DFT results

Formula; Symmetry; System; Functional; Remark; Result
La2Pd4CuGe3; #115; -; DFT-r2SCAN; -; "abs(CQ) for Cu 21.3 MHz; position of the highest-frequency peak in the copper NQR spectrum 10.7 MHz"
Mg6Rh2Au; #164; -; DFT-r2SCAN; -; "Mg–Au nearest-neighbor distance 2.61 Å; Mg–Rh nearest-neighbor distance 2.69 Å"
SiP2O7; #14; -; DFT-r2SCAN; -; "b-axis hole mass mh,b 1.3 m0; hole effective mass along a direction 10° from [10−1] 3.1 m0; hole effective mass along a direction 12° from [101] 9.5 m0"
BaCe2ZnS5; #140; -; DFT-r2SCAN; -; "effective density of states for holes at T = 300 K 5.7e+20 cm⁻³; energy offset ΔE to the next same-spin valence band 0.00 eV; energy spacing ΔE between the α- and β-spin valence-band tops 1.11 eV"
Hf2TiPt3Zn3; #63; (010) slab; DFT-r2SCAN; -; surface energy per unit area 1.75 J/m2
KZrS2; #166; -; DFT-r2SCAN; -; "plasma frequency ωp 3.66 eV; √⟨v_F²⟩ 5.29 ×10⁵ m/s; product of electrical resistivity ρ and carrier mean free path λ 20.0 ×10⁻¹⁶ Ω m²; lowest plasma frequency ωp 1.06 eV; plasma frequency along the direction where it is highest 4.42 eV; ρλ product along the best axis 13.7 ×10⁻¹⁶ Ω m²"
MgRu2Ga2; P4/mbm; -; DFT-r2SCAN; -; "real part of the dielectric constant at a wavelength of 633 nm 1.4; absorptive part ε2 of the complex permittivity for 633 nm light 26"
NaCuZrS3; #63; Mg_Cu center; DD-RSH-CAM; further charges may be stable; "ε(0/+1) − Ev 1.73 eV; Ec − ε(0/+1) 0.01 eV"
MnIr2Ga4; #166; -; DFT-r2SCAN; -; computed VBM–CBM gap 0.00 eV
TaRu3Ge2; #123; -; HSEsol; -; volume per atom 13.8 Å^3/atom
AgCu3Cr8Se16; #160; -; DFT-r2SCAN; -; volume per atom 20.4 Å^3/atom
Fe2Ni9Au; #123; -; DFT-r2SCAN; -; "mean net atomic charge of Fe from Bader analysis 0.52 e; mean net atomic charge of Ni from Bader analysis -0.05 e; mean net atomic charge of Au from Bader analysis -0.58 e"
Fe4Zn; #87; -; DFT-r2SCAN; -; "reflection dip wavelength λ_dip 480 nm; reflectance R(λ_dip) 49 %"
C6H4N4O2Zn; #19; -; r²SCAN+rVV10 shifted to the HSE06 gap; -; "na(589 nm) 1.70; refractive index along the b axis at 589 nm 1.67; index of refraction for c-polarized light (589 nm) 2.10"
Sr2CoRuO6; C2/m; at 600 K; r²SCAN+U; -; "grain-interior phonon thermal conductivity parallel to a at 100 nm grain size 1.9 W/m·K; grain-interior phonon thermal conductivity parallel to b at 100 nm grain size 2.1 W/m·K; lattice thermal conductivity along the c axis within a single 100 nm grain 2.3 W/m·K"
LiGaSi2O6; #15; (001) slab, thickness t = 7.4 Å; r²SCAN+D4; -; surface electron affinity χ 3.66 eV
BaGeSiS4; #11; -; r²SCAN+rVV10; -; elastic stiffness C46 4.4 GPa
Cu2ZrTeSe2; C2/m; electrons; r²SCAN+SOC; The undoped crystal's own electrons and holes change the coefficient by 10 μV/K or more up to 10¹⁸ per cm³ at 300 K, up to 10¹⁹ at 600 K and up to 10²⁰ at 900 K, and the second set's often at heavier doping and lower temperature too. Those values, of which some even have their sign reversed, hang on the gap, and on giving electrons and holes the same relaxation time. r2SCAN usually makes a gap too narrow. HSE06 gives these bands a gap of 0.57 eV; "600 K Seebeck coefficient when doped to 1e+18 carriers per cubic centimeter 92 μV/K; 600 K Seebeck coefficient when doped to 1e+19 carriers per cubic centimeter -83 μV/K; 600 K Seebeck coefficient when doped to 1e+20 carriers per cubic centimeter -191 μV/K; 600 K Seebeck coefficient when doped to 1e+21 carriers per cubic centimeter -36 μV/K"
K2AgAs3Se6; #14; Ba_K center, crystallographic site 4e at (0.28, 0.63, 0.61), synthesis conditions most favoring the defect; r²SCAN+rVV10 with HSE06 band edges; further charges may be stable; E_f(q = +1, EF = E_VBM) -0.45 eV
BaCu2O4; #88; -; DFT-r2SCAN; -; electron effective mass m* 14.00 m0
Gd2MgCoO6; #148; -; r²SCAN+U; -; "hull distance 29 meV/atom; mass per unit volume 7.57 g/cm^3"
Sr2Mn(OH)6; #14; -; r²SCAN+U; -; "average self-force constant of Sr 117 N/m; average self-force constant of Mn 155 N/m; average self-force constant of O 330 N/m; average self-force constant of H 272 N/m"
RhPtCu4; #123; -; PET-OMAD-S (machine-learned potential); -; "stiffness matrix element C44 108.0 GPa; Poisson's ratio (Voigt–Reuss–Hill average) 0.382; longitudinal sound speed in the polycrystalline material 4.373 km s⁻¹; aggregate shear-wave velocity VS 1.911 km s⁻¹; Debye temperature ΘD from the average sound velocity 277.8 K"
Nb5CrRu4; P4/mmm; -; DFT-r2SCAN; -; "interband contribution to ε2 at 0.5 eV 95; interband contribution to ε2 at 0.75 eV 63; interband contribution to ε2 at 1 eV 48; interband contribution to ε2 at 1.25 eV 37; interband contribution to ε2 at 1.5 eV 34; interband contribution to ε2 at 2 eV 38"
BaSr5As4; #12; -; r²SCAN+rVV10; -; "hull distance 74 meV/atom; cohesive energy 3.70 eV atom⁻¹; mass per unit volume 4.37 g/cm^3"
Pbcn W2C(010)/R-3c AlF3(01-12); -; -; r²SCAN+rVV10 with HSE06 band edges; this method failed a lab check: a barrier's change between two metals on one substrate; "barrier height ΦBn 3.37 eV; barrier height ΦBp 7.37 eV"
Zn6InGa2; #123; -; DFT-r2SCAN; -; "width of the photon-energy range with hyperbolic dispersion 0.00 eV; absorptive part ε2 of the interband dielectric function averaged from 800 to 2500 nm 74"
NbRh; #51; (001) slab, thickness t = 14.4 Å; DFT-PBEsol; -; vacuum work function 4.44 eV
Cs2SO4; Pnma; N on O's site, site 4c at 0.2 0.25 0.45; r²SCAN with HSE06 band edges; -; "ε(0/+1) − Ev 1.30 eV; Ec − ε(0/+1) 5.72 eV; ε(−1/0) − Ev 3.25 eV; Ec − ε(−1/0) 3.77 eV"
Cr7(PO4)6; #2; -; r²SCAN+U; -; "shear modulus G 68.8 GPa; Young's modulus (Y) 178 GPa; Poisson ratio (ν) 0.29; mass per unit volume 3.83 g/cm^3; bulk modulus 140 GPa; AU 1.1"
ScAu2Sn; #123; -; PET-OMat-S (machine-learned potential); -; wavenumber of the lowest-lying optical phonon at the Brillouin zone centre (negative if imaginary) 26.12 cm^-1
K2MnCr2S6; #12; -; DFT-r2SCAN; -; computed VBM–CBM gap 1.03 eV